{"compound": "TlZnSbCl₆", "space_group": "P312", "method": "r2SCAN+rVV10", "6s orbital population per Tl atom (occupied states)": 2.0, "barycentre of the filled part of the Tl 6s band referenced to the valence band edge Ev [eV]": -3.22, "6p orbital population per Tl atom (occupied states)": 0.7, "3d orbital population per Zn atom (occupied states)": 10, "barycentre of the filled part of the Zn 3d band referenced to the valence band edge Ev [eV]": -5.95, "5s orbital population per Sb atom (occupied states)": 2.0}
{"compound": "Ca₉In₄H", "space_group": "I4/m", "method": "DFT (r2SCAN)", "5s orbital population per In atom (occupied states)": 1.6, "occupied In 5s band center relative to the Fermi level [eV]": -5.16, "5p orbital population per In atom (occupied states)": 3.6, "occupied In 5p band center relative to the Fermi level [eV]": -1.02, "1s orbital population per H atom (occupied states)": 1.6, "occupied H 1s band center relative to the Fermi level [eV]": -4.70}
{"compound": "Ce₄WO₁₀", "space_group": "I4/m", "method": "r2SCAN+U", "5d orbital population per Ce atom (occupied states)": 1.3, "barycentre of the filled part of the Ce 5d band referenced to the valence band edge Ev [eV]": -3.86, "4f orbital population per Ce atom (occupied states)": 0.8, "barycentre of the filled part of the Ce 4f band referenced to the valence band edge Ev [eV]": -2.17, "5d orbital population per W atom (occupied states)": 3.5, "barycentre of the filled part of the W 5d band referenced to the valence band edge Ev [eV]": -3.03}
{"compound": "Rb2AgBi", "space_group": "Cmcm", "method": "r2SCAN+rVV10", "6p orbital population per Bi atom (occupied states)": 4.5, "barycentre of the filled part of the Bi 6p band referenced to the valence band edge Ev [eV]": -0.77}
{"compound": "Ni₅Pt₃", "space_group": "Cmmm", "method": "DFT (r2SCAN)", "3d orbital population per Ni atom (occupied states)": 8.7, "occupied Ni 3d band center relative to the Fermi level [eV]": -2.14, "5d orbital population per Pt atom (occupied states)": 9.0, "occupied Pt 5d band center relative to the Fermi level [eV]": -3.84}
{"compound": "Ba11GaSb9", "space_group": "Iba2", "method": "r2SCAN+rVV10", "5p orbital population per Ba atom (occupied states)": 6.0, "barycentre of the filled part of the Ba 5p band referenced to the valence band edge Ev [eV]": -13.63, "4s orbital population per Ga atom (occupied states)": 1.3, "barycentre of the filled part of the Ga 4s band referenced to the valence band edge Ev [eV]": -6.22, "4p orbital population per Ga atom (occupied states)": 2.1, "5s orbital population per Sb atom (occupied states)": 1.8}
{"compound": "Mn₂Fe₃Nb(PO₄)₆", "space_group": "R3", "method": "r2SCAN+U", "3p orbital population per P atom (occupied states)": 1.0, "barycentre of the filled part of the P 3p band referenced to the valence band edge Ev [eV]": -5.62, "2p orbital population per O atom (occupied states)": 5.1, "barycentre of the filled part of the O 2p band referenced to the valence band edge Ev [eV]": -3.44}
{"compound": "Y₃SbO₇", "space_group": "P-1", "method": "DFT (r2SCAN)", "4d orbital population per Y atom (occupied states)": 1.1, "barycentre of the filled part of the Y 4d band referenced to the valence band edge Ev [eV]": -2.22, "5s orbital population per Sb atom (occupied states)": 0.7, "barycentre of the filled part of the Sb 5s band referenced to the valence band edge Ev [eV]": -7.70, "5p orbital population per Sb atom (occupied states)": 1.1, "barycentre of the filled part of the Sb 5p band referenced to the valence band edge Ev [eV]": -4.37}
{"compound": "Ba₃FeO₅", "space_group": "Pnma", "method": "r2SCAN+U", "5p orbital population per Ba atom (occupied states)": 5.9, "barycentre of the filled part of the Ba 5p band referenced to the valence band edge Ev [eV]": -11.38, "3d orbital population per Fe atom (occupied states)": 5.8, "barycentre of the filled part of the Fe 3d band referenced to the valence band edge Ev [eV]": -5.40, "2p orbital population per O atom (occupied states)": 5.2, "barycentre of the filled part of the O 2p band referenced to the valence band edge Ev [eV]": -2.31}
{"compound": "CsRb(NH2)2", "space_group": "Pm", "method": "r2SCAN+rVV10", "5p orbital population per Cs atom (occupied states)": 5.9, "barycentre of the filled part of the Cs 5p band referenced to the valence band edge Ev [eV]": -8.05, "4p orbital population per Rb atom (occupied states)": 6.0, "barycentre of the filled part of the Rb 4p band referenced to the valence band edge Ev [eV]": -10.86, "2p orbital population per N atom (occupied states)": 4.5, "barycentre of the filled part of the N 2p band referenced to the valence band edge Ev [eV]": -2.42}
{"compound": "CrTi4Se8", "space_group": "C2/m", "method": "DFT (r2SCAN)", "3d orbital population per Cr atom (occupied states)": 4.8, "occupied Cr 3d band center relative to the Fermi level [eV]": -2.35, "3d orbital population per Ti atom (occupied states)": 2.7, "occupied Ti 3d band center relative to the Fermi level [eV]": -2.92, "4p orbital population per Se atom (occupied states)": 4.6, "occupied Se 4p band center relative to the Fermi level [eV]": -3.56}
{"compound": "Fe₈Si", "space_group": "I4/mmm", "method": "DFT (r2SCAN)", "3d orbital population per Fe atom (occupied states)": 6.8, "occupied Fe 3d band center relative to the Fermi level [eV]": -2.61, "3p orbital population per Si atom (occupied states)": 3.3, "occupied Si 3p band center relative to the Fermi level [eV]": -4.73}